Computed values

- AsCaLi (space group Pnma): r2SCAN maximum phonon wavenumber 402 1/cm, maximum ωLO(Γ) 391 1/cm, first moment of the normalized phonon density of states 214 1/cm, Debye temperature from the mean lattice vibrational frequency 410 K, largest phonon band gap 43 1/cm, zero-point energy 39.8 meV per atom
- CoCu6O8 (space group Fm-3m): HSE06 maximum absolute site-projected moment within Co spheres 2.65 Bohr magnetons, maximum absolute site-projected moment within Cu spheres 0.68 Bohr magnetons, maximum absolute site-projected moment within O spheres 0.11 Bohr magnetons